When CrB-type nickel monoboride is calculated with HSE06, the volume of the conventional unit cell (Z = 4) is 62.67 Å³ and the volume per atom is 7.834 Å³.
When tetragonal intermetallic HfCuCd (P4/nmm) is calculated with PBEsol, the volume of the conventional unit cell is 108.9 Å³, the number of atoms in the cell is 6 and the volume per atom is 18.15 Å³.